First-principles data

1. Zr3Ag4Zn2 (Cccm, orthorhombic): DFT-r2SCAN shear modulus 53 GPa, Young's modulus 136 GPa